When ZnMgSe2 (Pmc2_1, #26) is calculated with PET-MAD-S 1.6 (machine-learned potential), the cell volume (8 atoms) is 196.3 Å³ and the volume per atom is 24.53 Å³.
When Ga2Fe6N (P4/mmm, #123) is calculated with r²SCAN (remark: doubtful), the cell volume is 105.1 Å³ and the number of atoms in the cell is 9.
When VNb4C5 (C2/m, #12) is calculated with r²SCAN, the cell volume (20 atoms) is 217.0 Å³.
When Ni2B (I4/mcm) is calculated with vdW-DF-cx, the cell volume is 103.1 Å³ and the number of atoms in the cell is 12.
When Sc3MgB4F (P3m1) is calculated with r²SCAN, the cell volume is 112.6 Å³ and the number of atoms in the cell is 9.
We ran r²SCAN+rVV10 on Al2Te2Se (Imm2, #44) and found that its cell volume (10 atoms) is 298.6 Å³.
We ran r²SCAN on Nd7CO10 (P-1, #2) and found that its cell volume (Z = 4) is 1125 Å³.
When InGaSTe (R3m) is calculated with rVV10, the cell volume (hexagonal axes, 12 atoms) is 355.2 Å³.
We ran RPBE on ZnCd2Se3 (I-4m2, #119) and found that its cell volume is 342.7 Å³, its number of atoms in the cell is 12 and its volume per atom is 28.56 Å³.
We ran r²SCAN on CdMgTe2 (I-42d, #122) and found that its cell volume is 551.8 Å³ and its number of atoms in the cell is 16.
When MoNb2B2 (P4/mbm, #127) is calculated with r²SCAN, the cell volume (Z = 2) is 122.2 Å³ and the volume per atom is 12.22 Å³.
We ran PBEsol on InLiF4 (Cmmm, #65) and found that its cell volume (Z = 2) is 146.2 Å³.
We ran MACE-MPA-0 (machine-learned potential) on CdSr2BaTe4 (P2/m, #10) and found that its cell volume is 299.0 Å³, its number of formula units Z is 1 and its volume per atom is 37.38 Å³.
When AuPtNb2 (P4/mmm, #123) is calculated with HSE06, the cell volume is 66.20 Å³, the number of formula units Z is 1 and the volume per atom is 16.55 Å³.
When GeSb2Te4 (GST124) (I-4m2, #119) is calculated with LDA, the cell volume is 427.5 Å³, the number of atoms in the cell is 14 and the volume per atom is 30.54 Å³.
We ran PBEsol on SrLaNO (R3m) (remark: doubtful: it relaxed to a cell whose proportions differ from the given one's by over 8%) and found that its cell volume (hexagonal axes) is 212.2 Å³ and its number of atoms in the cell is 12.
When VTa3N4O4 (Cm, #8) is calculated with CHGNet 0.3.0 (machine-learned potential), the cell volume is 320.5 Å³ and the number of atoms in the cell is 24.
When TeSbI (P2_1/m, #11) is calculated with HSE06+D3(BJ), the cell volume (Z = 2) is 205.6 Å³.
When InTi6Si (P-6m2, #187) is calculated with r²SCAN, the cell volume (8 atoms) is 133.7 Å³.
When HfSc2MgO6 (P-6m2, #187) is calculated with PBEsol, the cell volume is 119.6 Å³, the number of atoms in the cell is 10 and the volume per atom is 11.96 Å³.
When Cs3NaW2O8 (P-3m1) is calculated with LC-ωPBE, the cell volume is 295.0 Å³ and the number of formula units Z is 1.
We ran r²SCAN on Mn3As2 (Pn-3m, #224) and found that its cell volume (Z = 2) is 203.3 Å³ and its volume per atom is 20.33 Å³.
We ran TM on Pd6TaSb (P4/mmm, #123) and found that its cell volume (8 atoms) is 124.2 Å³.
When In2Sc4C (I4/mmm, #139) is calculated with PBEsol, the cell volume is 291.3 Å³ and the number of atoms in the cell is 14.
We ran r²SCAN on Rb3PO4 (rubidium phosphate) (I-42m, #121) and found that its cell volume is 316.5 Å³ and its number of formula units Z is 2.
When LiCaCoH6 (F-43m) is calculated with MACE-MPA-0 (machine-learned potential), the cell volume (36 atoms) is 313.6 Å³.
We ran PBEsol on Ga2ZnPdSr (I-4m2, #119) and found that its cell volume is 196.9 Å³, its number of formula units Z is 2 and its volume per atom is 19.69 Å³.
When Ga2PbGeS6 (P1, #1) is calculated with r²SCAN+rVV10, the cell volume (Z = 1) is 233.1 Å³.
When hexagonal gadolinium oxide (P-3m1, #164) is calculated with MACE-MPA-0 (machine-learned potential), the cell volume (Z = 1) is 72.16 Å³.
We ran r²SCAN on NbTaZnO6 (Pbcn, #60) and found that its cell volume is 408.2 Å³, its number of formula units Z is 4 and its volume per atom is 11.34 Å³.
When Co4Nb3Ta (I4mm, #107) is calculated with HSE06, the cell volume is 223.3 Å³ and the number of formula units Z is 2.
When RhCaO (P4_2/mmc, #131) is calculated with PBEsol, the cell volume (6 atoms) is 91.63 Å³.